Computed values

With HSE06, we obtain for the Se self-interstitial (Se_{i}) in spinel magnesium scandium selenide (#227) (remark: further charges may be stable) an E(+2/0) - E_VBM of 0.21 eV and an E_CBM - E(+2/0) of 1.82 eV.

Calculations on Ti3NbIr (#2) with r2SCAN yield a lightness (L*) of 81, a colour parameter a* of -1, a b* coordinate in CIELAB colour space of 5 and a CIELAB chroma C* of 5.

Calculations on Ca2MnO3 (#71) (uniaxial strain ∥ [010]: +3.6%, transverse dimensions constant) with OFR2 yield a largest local spin magnetic moment μ_spin of 4.434 μ_B.

With r2SCAN, we obtain for La3CoWO6S3 (#176) an average Bader volume of La of 18.0 Å^3, an average Bader volume of Co of 8.8 Å^3, an average Bader volume of W of 9.3 Å^3, an average Bader volume of O of 12.5 Å^3 and an average Bader volume of S of 21.5 Å^3.